DFT results

GGA-PBE gives A15 V₃Au a unit cell volume (8 atoms) of 115.6 Å³ and a volume per atom of 14.45 Å³.
HSE gives lanthanum indate (LaInO₃) [P6₃cm, No. 185] a unit cell volume of 467.7 Å³ and a number of atoms in the cell of 30.
GGA-PBE predicts that Al2Ni [P-3m1] has a unit cell volume of 41.70 Å³ and a number of formula units Z of 1.
r²SCAN predicts that ZrRuOsSi [P4/nmm, No. 129] has a volume of the conventional unit cell (8 atoms) of 119.1 Å³.
PBE+D3(BJ) predicts that ordered Ga₀.₅Al₀.₅P [R3m, No. 160] has a conventional cell volume (hexagonal axes) of 243.5 Å³ and a number of atoms in the cell of 12.
PET-OMat-S+D3(BJ) (machine-learned potential) predicts that TiSn2S5Se [Cm] has a unit cell volume of 391.2 Å³ and a number of formula units Z of 2.
r²SCAN predicts that Ni2SbTe [P-6m2] has a volume of the conventional unit cell (4 atoms) of 70.84 Å³ and a volume per atom of 17.71 Å³.
r²SCAN gives AgRuF₇ [C2/m, No. 12] a unit cell volume (Z = 4) of 639.4 Å³ and a volume per atom of 17.76 Å³.
PBE+D3(BJ) gives TiSn2S2Se4 [P3m1] a cell volume V of 207.2 Å³ and a number of atoms in the cell of 9.
r²SCAN gives Gd2Zn2O5 [Pnma] a volume of the unit cell (36 atoms) of 466.6 Å³.
GGA-PBEsol gives FeCoTi₂ [Fm3̄m, No. 225] a conventional cell volume of 200.3 Å³, a number of atoms in the cell of 16 and a volume per atom of 12.52 Å³.
r²SCAN predicts that BaZnSi [P4/nmm, No. 129] has a volume of the conventional unit cell (Z = 2) of 154.0 Å³.
PET-OMat-S (machine-learned potential) gives Pb₃ZnS₃Se [R3m, No. 160] a unit cell volume (hexagonal axes, Z = 3) of 616.6 Å³ and a volume per atom of 25.69 Å³.
HSE predicts that Pb2ZnF6 [P21/c] has a unit-cell volume of 268.6 Å³ and a number of atoms in the cell of 18.
r²SCAN predicts that YScO₂ [R3̄m, No. 166] has a cell volume (hexagonal axes) of 200.4 Å³ and a number of atoms in the cell of 12.
r2SCANh gives CuAlAs₂ [P4̄2₁m, No. 113] a unit cell volume of 161.6 Å³, a number of atoms in the cell of 8 and a volume per atom of 20.20 Å³.